At the r2SCAN level, ordered Sn0.25Si0.75 (space group P-4m2) (at 1 GPa) shows a lowest optical phonon at the zone centre (negative if imaginary) of 105.4 cm⁻¹, a mean lattice thermal conductivity at 300 K of 62.78 W/(m K), a lattice thermal conductivity across the c axis at 300 K of 69.31 W/(m K), a lattice thermal conductivity along the c axis at 300 K of 49.71 W/(m K) and a mean lattice thermal conductivity at 300 K with a single isotope of each element of 70.46 W/(m K).

According to HSE06+D3, CH4 (space group C2/c) (at 6 GPa) has a lowest optical phonon at the zone centre (negative if imaginary) of 131.8 cm⁻¹.

According to SevenNet-0 (machine-learned potential), SnAuCd (space group F-43m) has a lowest optical phonon at the zone centre (negative if imaginary) of 86.80 cm⁻¹.

At the HSE06 level, AgAlO2 (space group Pna21) shows a lowest optical phonon at the zone centre (negative if imaginary) of 49.95 cm⁻¹.

At the MACE-MPA-0 (machine-learned potential) level, hexagonal Mn3Ge (-2.25% axial strain in the [0001] direction) shows a lowest optical phonon at the zone centre (negative if imaginary) of 84.65 cm⁻¹.

According to MACE-MPA-0 (machine-learned potential), SnMgSiO5 (space group Cc) has a lowest optical phonon at the zone centre (negative if imaginary) of 101.7 cm⁻¹.

At the HSE06 level, CaBiS2Cl (space group C2/m) shows a lowest optical phonon at the zone centre (negative if imaginary) of 32.14 cm⁻¹.

At the LDA level, AlCuRh2 (space group Fm-3m) shows a lowest optical phonon at the zone centre (negative if imaginary) of 186.3 cm⁻¹.

At the GFN1-xTB (tight binding) level, GeSi6C (space group P3m1) shows a lowest optical phonon at the zone centre (negative if imaginary) of 42.01 cm⁻¹.

At the r2SCAN level, TaKO3 (space group Pm-3m) (shear strain of +1.2% between the [110] and [001] directions) shows a lowest optical phonon at the zone centre (negative if imaginary) of -41.79 cm⁻¹.

According to PET-OMat-S (machine-learned potential), Hf2N2Se (space group P63/mmc) (+1.5% biaxial strain in the (0001) plane, other dimensions held) has a lowest optical phonon at the zone centre (negative if imaginary) of 49.10 cm⁻¹.

At the SevenNet-l3i5 (machine-learned potential) level, WV4Zr (space group F-43m) (at 9 GPa) shows a lowest optical phonon at the zone centre (negative if imaginary) of 88.71 cm⁻¹.

According to PBEsol, Ge2Sn4SiC (space group Amm2) (+1.6% axial strain in the [100] direction) has a lowest optical phonon at the zone centre (negative if imaginary) of 38.47 cm⁻¹.

According to AM05, CaCuSb (space group P63/mmc) (on the lattice of CaCuAs) has a lowest optical phonon at the zone centre (negative if imaginary) of -59.39 cm⁻¹.

According to rVV10, C18H10Cl2N2O4 (space group P21/c) (at 2 GPa) has a lowest optical phonon at the zone centre (negative if imaginary) of 46.53 cm⁻¹.

At the SevenNet-0 (machine-learned potential) level, Rb2PdF3Br (space group Amm2) shows a lowest optical phonon at the zone centre (negative if imaginary) of 38.73 cm⁻¹.

According to PBEsol, Ba2YPdO6 (space group Fm-3m) has a lowest optical phonon at the zone centre (negative if imaginary) of 63.34 cm⁻¹.

At the PET-OMat-S (machine-learned potential) level, LaAgPdIn (space group R3m) shows a lowest optical phonon at the zone centre (negative if imaginary) of 57.05 cm⁻¹.

According to PBEsol, MgCd4S5 (space group I-4) has a lowest optical phonon at the zone centre (negative if imaginary) of 58.56 cm⁻¹, a mean electronic relative permittivity of 5.751, a mean lattice thermal conductivity at 300 K of 8.327 W/(m K), a lattice thermal conductivity across the c axis at 300 K of 8.602 W/(m K), a lattice thermal conductivity along the c axis at 300 K of 7.778 W/(m K) and a mean lattice thermal conductivity at 300 K with a single isotope of each element of 8.539 W/(m K).

At the PBEsol level, GaSiP (space group R3m) shows a lowest optical phonon at the zone centre (negative if imaginary) of 70.34 cm⁻¹, a mean lattice thermal conductivity at 300 K of 52.40 W/(m K), a lattice thermal conductivity across the c axis at 300 K of 56.95 W/(m K), a lattice thermal conductivity along the c axis at 300 K of 43.29 W/(m K) and a mean lattice thermal conductivity at 300 K with a single isotope of each element of 54.65 W/(m K).

According to PBEsol, Co2NbTaSi2 (space group P-4m2) (under biaxial strain of -0.75% in the (001) plane) has a lowest optical phonon at the zone centre (negative if imaginary) of 150.5 cm⁻¹.

At the HSE06 level, dhcp Pd (+0.8% axial strain in the [11-20] direction) shows a lowest optical phonon at the zone centre (negative if imaginary) of 31.14 cm⁻¹.

At the MACE-MPA-0 (machine-learned potential) level, TiRuRhGe (space group F-43m) shows a lowest optical phonon at the zone centre (negative if imaginary) of 177.3 cm⁻¹.

According to MACE-MPA-0 (machine-learned potential), SrRhP (space group P-6m2) has a lowest optical phonon at the zone centre (negative if imaginary) of 101.6 cm⁻¹.

According to PBEsol, wurtzite-stannite Cu2MgSiS4 has a lowest optical phonon at the zone centre (negative if imaginary) of 58.21 cm⁻¹, a mean electronic relative permittivity of 6.897 and a long-wavelength refractive index (mean over directions) of 2.626.

At the PET-MAD-S 1.6+D3(BJ) (machine-learned potential) level, CsSiSe3 (space group P-1) shows a lowest optical phonon at the zone centre (negative if imaginary) of 37.88 cm⁻¹.

At the HSE06 level, GaIn3ScN5 (space group R3m) (under biaxial strain of -0.75% in the (0001) plane) shows a lowest optical phonon at the zone centre (negative if imaginary) of 52.80 cm⁻¹.

According to PET-OMAD-S (machine-learned potential), Ag4Pd2Ca (space group I4/mmm) has a lowest optical phonon at the zone centre (negative if imaginary) of 62.17 cm⁻¹.

According to PBEsol+D3(BJ), AgNa2Cl3 (space group Immm) (under biaxial strain of +1% in the (001) plane) has a lowest optical phonon at the zone centre (negative if imaginary) of 53.52 cm⁻¹.

At the PBEsol level, Hf2S (space group P63/mmc) shows a lowest optical phonon at the zone centre (negative if imaginary) of 75.16 cm⁻¹.

According to r2SCAN, PdCoRuW (space group Pmmm) has a lowest optical phonon at the zone centre (negative if imaginary) of 79.19 cm⁻¹.

At the PBEsol level, In2Ga4PSb5 (space group P3m1) (under biaxial strain of +2.4% in the (11-20) plane) shows a lowest optical phonon at the zone centre (negative if imaginary) of 25.98 cm⁻¹.